* silver gallium selenide(110) surface (#31), terminated by Ga (out of GaSe), with Se (out of GaSe) and Se beneath: r2SCAN+rVV10 direction-averaged surface stress (tensile positive) -0.3 N/m